Computed values

DFT-r2SCAN predicts that the strontium platinum arsenide SrPt2As2 (P21/c) has a nearest neighbours (Pt–As) of 2.49 Å and a nearest neighbours (Sr–Pt) of 3.17 Å. DFT-r2SCAN gives gallium(III) phosphite (P63/m) a nearest neighbours (H–P) of 1.39 Å, a nearest neighbours (P–O) of 1.51 Å and a nearest neighbours (Ga–O) of 1.89 Å. r2SCAN+rVV10 gives the cesium lead chloride Cs3Pb2Cl7 (I4/mmm) a nearest neighbours (Pb–Cl) of 2.81 Å and a nearest neighbours (Cs–Cl) of 3.37 Å. DFT-r2SCAN gives CoSrPH (P4/nmm) a nearest neighbours (Co–P) of 2.21 Å and a nearest neighbours (Sr–H) of 2.42 Å. DFT-r2SCAN gives Rb3YB2O6 (P-3m1) a nearest neighbours (B–O) of 1.39 Å, a nearest neighbours (Y–O) of 2.28 Å and a nearest neighbours (Rb–O) of 2.85 Å. DFT-r2SCAN gives the molybdenum manganese aluminum carbide Mo2Mn4Al3C3 (C2/c) a nearest neighbours (Mn–C) of 2.00 Å, a nearest neighbours (Mo–C) of 2.07 Å and a nearest neighbours (Mn–Al) of 2.64 Å. DFT-r2SCAN gives SrYMg6 (Amm2) a nearest neighbours (Mg–Mg) of 3.12 Å, a nearest neighbours (Y–Mg) of 3.34 Å and a nearest neighbours (Sr–Mg) of 3.39 Å. DFT-r2SCAN predicts that NiRu2PtAl4 intermetallic (R-3m) has a nearest neighbours (Ni–Al) of 2.51 Å, a nearest neighbours (Ru–Al) of 2.51 Å and a nearest neighbours (Pt–Al) of 2.59 Å.